crystal; space group; functional; G [GPa]; Young's modulus [GPa]
Na2TlLuO4; P2/c; DFT-r2SCAN; 52; 129
Nb2N (niobium nitride); I41/amd, tetragonal; DFT-r2SCAN; 121.2; 313